RuIr3Co2 (space group P-1, no. 2) was studied in DFT-PBEsol (remark: not the ground state), where its cell volume equals 76.97 Å³ and its number of formula units Z equals 1.
Within TM, NbMnC (space group P-62m, no. 189) is found to have a volume of the conventional unit cell of 93.15 Å³, a number of formula units Z of 3 and a volume per atom of 10.35 Å³.
Within DFT-PBEsol, Ga3AlN2Sb2 (space group Cm, no. 8) is found to have a unit-cell volume of 312.3 Å³ and a number of formula units Z of 2.
Be2Si5N8 (space group P-42m, no. 111) was studied in DFT (r2SCAN), where its unit cell volume equals 135.9 Å³ and its number of formula units Z equals 1.
Within DFT (r2SCAN), AuTlI4 (space group C2/m, no. 12) is found to have a unit cell volume (Z = 2) of 502.5 Å³.
Within DFT (r2SCAN), Ag3Sb (space group Fm-3m, no. 225) is found to have a unit cell volume (Z = 4) of 316.0 Å³.
Zr2NbTe3 (space group P-62m, no. 189) was studied in r2SCAN+rVV10, where its cell volume V (6 atoms) equals 138.7 Å³ and its volume per atom equals 23.12 Å³.
Within hybrid DFT (HSE06), CsGaPH (space group P3m1) is found to have a unit cell volume of 92.60 Å³ and a number of atoms in the cell of 4.
Sn8GeSi (space group I-4, no. 82) was studied in DFT (r2SCAN), where its unit-cell volume equals 644.4 Å³ and its number of atoms in the cell equals 20.
Within MACE-MPA-0 (machine-learned potential), CrRh2 (space group Cm, no. 8) is found to have a unit cell volume of 161.7 Å³ and a number of formula units Z of 4.
GaBNAs (space group P-6m2, no. 187) was studied in rev-vdW-DF2, where its unit cell volume (Z = 1) equals 65.00 Å³ and its volume per atom equals 16.25 Å³.
Within SevenNet-l3i5 (machine-learned potential), HgAlO2 (space group R-3m, no. 166) is found to have a conventional cell volume (hexagonal axes, 12 atoms) of 142.3 Å³.
Within DFT-PBEsol, V2MoRu (space group Fm-3m, no. 225) is found to have a volume of the unit cell of 216.2 Å³ and a number of atoms in the cell of 16.
Within DFT (r2SCAN), Ag2HgGeS4 (space group I-4, no. 82) is found to have a volume of the conventional unit cell (Z = 2) of 371.4 Å³.
Ru2Ta2C3 (space group C2/m, no. 12) was studied in r2SCAN+rVV10, where its cell volume (14 atoms) equals 163.9 Å³ and its volume per atom equals 11.71 Å³.
Ac4PoTe5 (space group Pmc21, no. 26) was studied in r2SCAN+rVV10, where its cell volume equals 758.2 Å³, its number of formula units Z equals 2 and its volume per atom equals 37.91 Å³.
Within DFT-PBEsol, Cd5Se3Te2 (space group R-3m, no. 166) is found to have a cell volume V (hexagonal axes) of 727.6 Å³, a number of formula units Z of 3 and a volume per atom of 24.25 Å³.
Within DFT (r2SCAN), ThCr2Si2-type YIr2Si2 is found to have a volume of the unit cell of 163.7 Å³, a number of formula units Z of 2 and a volume per atom of 16.37 Å³.
Ga3AlPAs3 (space group Pm, no. 6) was studied in GFN1-xTB (tight binding), where its volume of the conventional unit cell equals 184.3 Å³ and its number of formula units Z equals 1.
Within DFT (LDA), CdCoO2 (space group P-4m2, no. 115) (remark: not the ground state) is found to have a unit cell volume (Z = 1) of 51.51 Å³.
rhombohedral Ni3Se2 (space group R32) was studied in DFT-PBEsol, where its volume of the conventional unit cell (hexagonal axes, 15 atoms) equals 218.0 Å³ and its volume per atom equals 14.53 Å³.
Zr2PtAg (space group P4/mmm) was studied in PET-OMat-S (machine-learned potential), where its volume of the conventional unit cell (4 atoms) equals 78.31 Å³.
Within r2SCAN+U+rVV10, FeRhO2(SO4) (space group Fddd, no. 70) is found to have a unit-cell volume of 1653 Å³, a number of formula units Z of 16 and a volume per atom of 11.48 Å³.
Within PBE+U, LiCrMo2O8 (space group P-1, no. 2) is found to have a cell volume (Z = 2) of 331.9 Å³.
La2TaSbO8 (space group Cm) was studied in DFT-PBEsol, where its cell volume (Z = 2) equals 324.2 Å³.
AgCu2TaS4 (space group I-42m) was studied in DFT (r2SCAN), where its unit-cell volume equals 321.9 Å³ and its number of atoms in the cell equals 16.
Within DFT (r2SCAN), SrAu2In2 (space group I4/mmm, no. 139) is found to have a conventional cell volume of 248.5 Å³ and a number of atoms in the cell of 10.
Sm3Hg5 (space group P-62m) was studied in DFT (r2SCAN), where its unit cell volume equals 208.9 Å³ and its number of formula units Z equals 1.
HfZr2Se6 (space group P-3m1, no. 164) was studied in DFT (LDA), where its cell volume V equals 199.3 Å³, its number of formula units Z equals 1 and its volume per atom equals 22.14 Å³.
PtPd2Cu (space group Cmmm, no. 65) was studied in hybrid DFT (HSE06), where its cell volume (Z = 2) equals 114.3 Å³ and its volume per atom equals 14.28 Å³.
Hg6Sn2Se7Te (space group Pm, no. 6) was studied in DFT-PBEsol, where its conventional cell volume equals 385.5 Å³, its number of formula units Z equals 1 and its volume per atom equals 24.10 Å³.
Within DFT-PBEsol, KMnP (space group P4/nmm, no. 129) is found to have a cell volume V (Z = 2) of 155.3 Å³.